DFT results

Crystal & Space group & System & measured & Theory & Remark & Result \\
\hline
scandium thallium fluoride (ScTlF₆) & No. 148 & lattice parameters set to InTlF₆ values & - & HSE06+BSE & - & lowest direct exciton binding energy 1.876 eV; lowest optically allowed excitonic transition energy 4.429 eV; refractive index at 589 nm including excitonic effects 1.685 \\
scandium calcium tantalum oxide (ScCa₂TaO₆) & No. 225 & lattice parameters set to ScPb₂TaO₆ values & - & HSE06+BSE & - & lowest direct exciton binding energy 0.478 eV; refractive index at 589 nm including excitonic effects 2.223 \\
hafnon (hafnium(IV) silicate) & - & (110) in-plane biaxial strain of +1% & - & HSE06+BSE & - & lowest direct exciton binding energy 1.008 eV; lowest optically allowed excitonic transition energy 6.551 eV; refractive index at 589 nm including excitonic effects 2.016 \\
scandium gallium fluoride (ScGaF₆) & No. 225 & - & - & G0W0+BSE & - & lowest direct exciton binding energy 2.883 eV; lowest optically allowed excitonic transition energy 9.416 eV; refractive index at 589 nm including excitonic effects 1.444 \\
orthorhombic tridymite (SiO2) & C2221 & - & SiO2 (amorphous): refractive index = 1.46 (glass); SiO2 (α-quartz, P3121): exciton binding energy = 0.6 eV (single crystal, approximate, absorption edge minus first exciton peak) & HSE06+BSE & - & lowest direct exciton binding energy 1.332 eV; refractive index at 589 nm including excitonic effects 1.527 \\
GaNbO4 & F-43m & +1.5% uniaxial strain along [110], other dimensions held & - & HSE06+BSE & - & lowest direct exciton binding energy 2.579 eV; lowest optically allowed excitonic transition energy 4.221 eV; refractive index at 589 nm including excitonic effects 1.680 \\
scandium orthoaluminate & No. 11 & - & - & HSE06+BSE & - & lowest direct exciton binding energy 1.330 eV; lowest optically allowed excitonic transition energy 5.690 eV; refractive index at 589 nm including excitonic effects 1.918 \\
cesium thorium chloride (Cs₂ThCl₆) & No. 225 & - & - & HSE06+BSE & doubtful & lowest direct exciton binding energy 2.126 eV; lowest optically allowed excitonic transition energy 4.799 eV; refractive index at 589 nm including excitonic effects 1.772 \\
CO2-III & Cmce & +2.4% uniaxial strain along [100], other dimensions held & unstrained CO2 (solid, Pa-3): refractive index = 1.41 (at 589 nm) & HSE06+BSE & - & lowest direct exciton binding energy 4.913 eV; refractive index at 589 nm including excitonic effects 1.494 \\
downeyite (selenious anhydride) & - & - & refractive index = 1.76 (at 589 nm) & HSE06+BSE & - & lowest direct exciton binding energy 0.954 eV; lowest optically allowed excitonic transition energy 4.369 eV; onset of the high-absorption region (α ≥ 10/μm) 4.204 eV; reflectance (589 nm) 13.88 %; optical constant n at 589 nm 2.188 \\
ZrMo2O8 & C2/m & +0.8% uniaxial strain along [001] & - & HSE06+BSE & - & lowest direct exciton binding energy 0.887 eV; lowest optically allowed excitonic transition energy 3.635 eV; refractive index at 589 nm including excitonic effects 2.249 \\
yttrium scandium oxide (Y₃ScO₆) & No. 148 & under 8 GPa & - & HSE06+BSE & - & lowest direct exciton binding energy 0.774 eV; refractive index at 589 nm including excitonic effects 2.063 \\
ordered Mg₀.₈Zn₀.₂O & No. 166 & under 12 GPa & - & HSE06+BSE & - & lowest direct exciton binding energy 0.719 eV; refractive index at 589 nm including excitonic effects 1.827 \\
zinc fluorotitanate & No. 148 & - & - & HSE06+BSE & - & lowest direct exciton binding energy 2.415 eV; lowest optically allowed excitonic transition energy 4.674 eV; refractive index at 589 nm including excitonic effects 1.697 \\
post-perovskite magnesium metasilicate & - & - & MgSiO3 (clinoenstatite, P21/c): refractive index = 1.66 (at 589 nm) & HSE06+BSE & - & lowest direct exciton binding energy 0.508 eV; lowest optically allowed excitonic transition energy 6.589 eV; refractive index at 589 nm including excitonic effects 1.813 \\
C₆H₈Tl₂O₄ & No. 2 & - & - & HSE06+BSE & - & lowest direct exciton binding energy 1.331 eV; lowest optically allowed excitonic transition energy 3.179 eV; refractive index at 589 nm including excitonic effects 2.135 \\
lanthanum titanium bismuth oxide (LaTiBiO₆) & No. 149 & - & - & HSE06+BSE & doubtful & lowest direct exciton binding energy 0.548 eV; refractive index at 589 nm including excitonic effects 2.354 \\
ilmenite lithium metaniobate & - & - & LiNbO3 (R3c): refractive index = 2.286 (single crystal, n0) & HSE06+BSE & - & lowest direct exciton binding energy 1.011 eV; lowest optically allowed excitonic transition energy 4.619 eV; refractive index at 589 nm including excitonic effects 2.197 \\
CsHO & Cmc21 & on the lattice of RbHO & - & G0W0+BSE & - & lowest direct exciton binding energy 0.670 eV; lowest optically allowed excitonic transition energy 5.673 eV; refractive index at 589 nm including excitonic effects 1.827 \\
calcium bismuth hafnium oxide (CaBi₂HfO₆) & No. 146 & (0001) in-plane biaxial strain of -3.6% & - & G0W0+BSE & - & lowest direct exciton binding energy 0.383 eV; lowest optically allowed excitonic transition energy 4.060 eV; refractive index at 589 nm including excitonic effects 2.488 \\
K3LuBi2O8 & P-3m1 & - & - & HSE06+BSE & doubtful & lowest direct exciton binding energy 1.194 eV; lowest optically allowed excitonic transition energy 1.843 eV \\
boron monosulfide & No. 164 & - & - & G0W0+BSE & - & lowest direct exciton binding energy 0.325 eV; lowest optically allowed excitonic transition energy 4.530 eV; refractive index at 589 nm including excitonic effects 2.505 \\
YHBrI & No. 186 & - & - & HSE06+BSE & - & lowest direct exciton binding energy 0.529 eV; lowest optically allowed excitonic transition energy 3.771 eV; refractive index at 589 nm including excitonic effects 2.387 \\
InAlMo2O8 & P-3m1 & - & - & HSE06+BSE & - & lowest direct exciton binding energy 1.203 eV; lowest optically allowed excitonic transition energy 3.124 eV; refractive index at 589 nm including excitonic effects 2.154 \\